Task: estimate the DFT (r2SCAN) result for MoGaAl (P1).
Answer: C44 76.4 GPa, C55 64.1 GPa, C66 92.9 GPa, C14 5.5 GPa, C15 -15.8 GPa and C16 -7.0 GPa

Task: estimate the hybrid DFT (HSE06) result for a Li atom occupying a Ga lattice site complexed with a C atom occupying a Ga lattice site in gallium mononitride (remark: the host may rearrange around C_Ga–Li_Ga(+2)).
Answer: μ_spin(q = +2) 1 μB

Task: estimate the r2SCAN with spin–orbit coupling result for Mn2Ni2GeSi (Pmc21).
Answer: magnetic polarization J (spin only) 0.97 T

Task: estimate the DFT (r2SCAN) result for La3Si2O8F (C2/c).
Answer: bulk/shear modulus ratio 2.54, longitudinal sound velocity 5.77 km s⁻¹, transverse acoustic velocity 2.93 km s⁻¹, mean sound speed 3.29 km s⁻¹, ΘD 404 K and κL,min 1.1 W/(m K)

Q: What does DFT (r2SCAN) give for ZrTi2B6 (P6/mmm)?
A: The average Bader charge of Zr is 1.66 e, the average Bader charge of Ti is 1.53 e and the average Bader charge of B is -0.79 e.

Q: What does DFT (r2SCAN) give for Cu4La11Si6 (C2/m)?
A: The formation energy per atom is -0.6 eV per atom.

Q: What does r2SCAN+DMFT at 600 K with a fixed double counting, paramagnetic give for Y2FeRuC2 (Pmmm) (double counting: fixed, bands: r2scan, kelvin: 600)?
A: The charge gap of the paramagnetic DMFT solution is 0.0 eV, the largest long-lived local moment along one axis in paramagnetic DMFT is 0.86 μB and the largest single-axis instantaneous local moment from dynamical mean-field theory is 1.89 μB.

Q: What does DFT (r2SCAN) give for ScYSi2O7 (C2)?
A: The linear pressure coefficient of Eg is 40.5 meV/GPa, the calculated volume deformation potential of the band gap aV is -6.06 eV and the bulk modulus of elasticity is 150 GPa.

Q: What does DFT (r2SCAN) give for BaCu4Ga2 (I4/mcm)?
A: The real part of the dielectric function at 633 nm is -5.3 and the ε″(633 nm) is 10.

Q: What does DFT (r2SCAN) give for In4Mg5 (I4/mmm)?
A: The C11 is 56.8 GPa, the C12 is 48.4 GPa, the C13 is 32.7 GPa, the C33 is 68.7 GPa, the C44 is 12.9 GPa and the C66 is 15.9 GPa.

Q: What does DFT (r2SCAN) give for Tl2SrSe2O8 (R-3m)?
A: The hull distance is 0.0 meV atom⁻¹, the E_coh is 3.94 eV per atom, the mass density is 6.11 g/cm^3 and the E_form (SOC) is -1.317 eV per atom.

Q: What does DFT (r2SCAN) give for Tc2ThSi2 (I4/mmm)?
A: The zz component of the Th electric-field-gradient tensor in its principal axis system is -56.1 ×10²¹ V/m², the (Vxx − Vyy)/Vzz at the Th site is 0.00, the Th quadrupolar coupling constant CQ (absolute value) is 4222 MHz, the highest Th NQR frequency is 1267 MHz, the zz component of the Tc electric-field-gradient tensor in its principal axis system is 9.21 ×10²¹ V/m² and the (Vxx − Vyy)/Vzz at the Tc site is 0.00.